DFT results

Li3Mn4CuP4 [P-42m] (transition: Néel) was studied in r²SCAN linear response, where its Curie-Weiss temperature from linear response equals -2949 K.